With GGA-PBE, we obtain for the silicon dimer terminated by HO– (left) and –H (right) at a strain of +1% a strain and crowding energy of 0.03 eV per dimer and an ionisation energy of 4.37 eV.